Computed values

At the HSE06+D3 level, LuTeCl [Cmcm] shows a cell volume (12 atoms) of 347.3 Å³.
At the PET-MAD-S 1.6+D3(BJ) (machine-learned potential) level, Ag2In4BiSbSe4 [C222] shows a volume of the unit cell of 724.1 Å³ and a number of formula units Z of 2.
According to DFT (LDA), fcc titanium has a unit cell volume (4 atoms) of 63.99 Å³.
According to DFT-r2SCAN, Na3Eu(PO4)2 [C2/m] has a unit-cell volume (Z = 2) of 345.8 Å³.
At the PET-OMAD-S (machine-learned potential) level, ordered W0.5Mo0.5 [Pmm2] shows a unit cell volume (8 atoms) of 124.2 Å³.
According to DFT-HSE06, Y3As2Bi [P-3m1] has a cell volume V of 159.7 Å³ and a number of formula units Z of 1.
According to DFT-r2SCAN, Sr2Pd6InSi [C2/m] has a cell volume V of 430.6 Å³ and a number of atoms in the cell of 20.
At the GFN1-xTB (tight binding) level, Pb3CdTe4 [P-43m] shows a unit cell volume (Z = 1) of 336.7 Å³.
According to DFT-PBEsol, Co5Pt [Cmmm] has a unit-cell volume (12 atoms) of 135.5 Å³.
According to r2SCAN+rVV10, WNi3P4 [P-6m2] has a unit cell volume (Z = 1) of 103.6 Å³.
At the PET-OMat-S (machine-learned potential) level, 10H-zinc sulfide [P63mc] shows a conventional cell volume of 404.2 Å³ and a number of formula units Z of 10.
According to PET-OMAD-S (machine-learned potential), SiGe2Sb4 [P21/m] has a cell volume V of 444.5 Å³, a number of formula units Z of 2 and a volume per atom of 31.75 Å³.
At the r2SCAN+rVV10 level, BiCdSbO6 [P312] shows a unit cell volume of 119.6 Å³, a number of atoms in the cell of 9 and a volume per atom of 13.29 Å³.
At the r2SCAN+rVV10 level, Mo2OsB2 [Pnnm] shows a cell volume V of 220.6 Å³, a number of atoms in the cell of 20 and a volume per atom of 11.03 Å³.
According to DFT-PBEsol, Ag2PbGeCl6 [R3] has a unit-cell volume (hexagonal axes, Z = 3) of 771.8 Å³.
According to DFT-r2SCAN, Cu3Au12Al [P4/mmm] has a unit cell volume (16 atoms) of 260.5 Å³.
According to r2SCAN+rVV10, NaSr2BiS4 [Imma] has a volume of the conventional unit cell (Z = 4) of 804.2 Å³.
At the DFT-HSE06 level, Rh2In2Sn [P-3m1] shows a unit cell volume (Z = 1) of 94.86 Å³.
According to DFT-r2SCAN, In3AlNAs3 [Cm] has a cell volume of 372.3 Å³ and a number of formula units Z of 2.
At the DFT-r2SCAN level, SrIrIn6 [Pmma] shows a unit-cell volume (16 atoms) of 397.3 Å³.
According to DFT-r2SCAN, rubidium hydrosulfide [R3m] has a volume of the conventional unit cell (hexagonal axes, Z = 3) of 239.3 Å³.
At the r2SCAN+U+rVV10 level, Bi2MnGaO6 [P1] shows a unit cell volume of 121.9 Å³ and a number of atoms in the cell of 10.
At the r2SCAN+rVV10 level, KNaMnS3 [Cmcm] shows a unit-cell volume (Z = 4) of 579.1 Å³ and a volume per atom of 24.13 Å³.
According to r2SCAN+U, monoclinic trirutile CrTa2O6 has a cell volume (Z = 2) of 209.2 Å³.